Within rev-vdW-DF2, ZnB2C8N8 (P-3m1) is found to have a conventional cell volume of 287.5 Å³ and a number of atoms in the cell of 19.